DFT results

compound & symmetry & system & expt. & functional & remark & result \\
\hline
Im-3m K(110) on Fd-3m MgSc2S4(110) & - & - & - & r2SCAN+rVV10 & - & shortest distance across 3.01 Å; interface dipole -1.82 eV \\
Ti3Sn & Pm-3n & - & - & r²SCAN & - & interband ε2 (0.5 eV) 50; interband ε2 (0.75 eV) 42; interband ε2 (1 eV) 36; interband ε2 (1.25 eV) 28; interband ε2 (1.5 eV) 28; interband ε2 (2 eV) 21 \\
monoclinic Si(PO$_4$)(OH) & No. 15 & - & - & r²SCAN & - & electron Frohlich coupling 2.67; electron polaron binding 209 meV; electron polaron mass 0.83 m_e; hole Frohlich coupling 5.49; hole polaron binding 457 meV; mean longitudinal polar phonon 75 meV \\
TiCoRhZn & F-43m & - & - & r²SCAN & - & mean Bader charge (Ti) 1.46 e; mean Bader charge (Co) -0.44 e; mean Bader charge (Rh) -1.16 e; mean Bader charge (Zn) 0.14 e \\
a-Ge$_{43}$Te$_{17}$S$_{40}$ & - & - & - & r2SCAN+rVV10 & a learned potential made the glass & density 4.03 g/cm³ \\
orthorhombic strontium calcium aluminum oxide (SrCaAl$_4$O$_8$) & No. 44 & - & - & r²SCAN & - & strongest infrared line 786 cm-1; strongest infrared line's intensity 1340 km/mol; total infrared intensity 8557 km/mol; highest polar longitudinal frequency 975 cm-1 \\
C & P6/mmm & neutral C vacancy, 72-atom cell, from the pure elements & C (graphite, P63/mmc): vacancy formation energy 7 eV & TM & doubtful: it includes the strain energy of another functional's geometry & formation energy 8.11 eV \\
I4/mmm Ba$_2$PbO$_4$ (001) covered by P$\bar{4}$m2 InGaAs$_2$ (100) [zincblende (110)] & - & - & - & r2SCAN+rVV10 with HSE06 band edges & - & valence offset (film less substrate) 2.08 eV; conduction offset (film less substrate) 0.227 eV \\
hexagonal Sc-Al compound ScAl$_2$ & No. 194 & - & - & r²SCAN & - & permittivity at 633 nm (ε1) -1.1; permittivity at 633 nm (ε2) 32 \\
NiSi$_2$ on a Cd$_2$SeTe (001) substrate & - & - & - & r²SCAN & - & interface energy 1.06 J/m² \\
γ-germanium(II) telluride & No. 62 & - & - & r2SCAN+rVV10 shifted to the HSE06 gap & - & calculated onset above band gap 0.09 eV; onset of direct absorption at 10 per μm 0.98 eV; direct absorption at 589 nm 160 per μm; efficiency of an ideal solar cell 0.5 μm thick by direct absorption 17.4 % \\
Nb2C & Pnma & - & - & BLYP & - & volume 14.6 Å³/atom \\
I4$_1$md NbAs (103)/R$\bar{3}$m KErS$_2$ (10$\bar{1}$4) stack & - & - & - & r2SCAN+rVV10 with HSE06 band edges & this method failed a lab check: a barrier's change between two metals on one substrate; 4f levels left out & electron barrier 1.39 eV; hole barrier 1.81 eV \\
monoclinic Hf-Co-In-Ga compound Hf$_4$Co$_2$In$_3$Ga$_2$ & No. 10 & - & - & r²SCAN & - & volume 18.6 Å³/atom \\
tetragonal Pt-Sn compound Pt$_8$Sn & No. 139 & -0.8% (110) biaxial strain & - & GGA-PBEsol & - & volume 15.4 Å³/atom \\
orthorhombic Ca-Au-Ga compound Ca$_2$AuGa$_5$ & No. 63 & - & - & r²SCAN & metallic, and in good metals electrons carry most of the heat & bulk over shear modulus 1.81; longitudinal sound speed 4.13 km/s; transverse sound speed 2.33 km/s; mean sound speed 2.59 km/s; Debye temperature 283 K; minimum lattice thermal conductivity 0.66 W/(m K) \\